DFT results

LaCuZrN₂ [P3m1] by r²SCAN -> total spin moment 0.00 μB/formula unit
ScHf5N8 [C2/m] by r²SCAN -> magnetic moment per formula unit 0.00 μB
NbGe38Sb7I8 [R3] by HSEsol -> magnetic moment per formula unit 0.00 μB
MnRh₂Cu [P4/mmm] by r²SCAN -> total spin moment 4.10 μB per formula unit
CeMgF₆ [Fm3̄m] by r²SCAN -> magnetic moment 0.00 μB per formula unit
ZnTiN2 [P3m1] by HSE -> magnetic moment 0.00 μB per formula unit
K₃NbO₂S₂ [Fmm2] by HSEsol -> total spin moment per formula unit 0.00 μB
Li₇CuO₃(O₂)₄ [Cm] by GGA-PBE -> magnetic moment 3.08 μB per formula unit
Ba₈AuBi₅ [I4̄] by r²SCAN+rVV10 -> magnetic moment 0.00 μB per formula unit
CrInTe4 [P2/m] by HSE -> magnetic moment 0.00 μB/formula unit
BCN [Imm2] by r²SCAN -> magnetic moment 0.00 μB per formula unit
Rb₂NaVF₆ [R3̄m] by r²SCAN+U -> magnetic moment 2.0 μB/formula unit
K₂PdBr₄ [P4/mmm] by r²SCAN+rVV10 -> net moment per formula unit 0.00 μB
MgMn₃Se₄ [P4̄m2] by DFT-LDA -> magnetic moment 0.00 μB per formula unit
rutile VO₂ [P4₂/mnm] by revTPSS -> total magnetic moment 1.00 μB/formula unit
Cu₂MnIn [Fm3̄m] by DFT-LDA -> total magnetic moment 3.49 μB per formula unit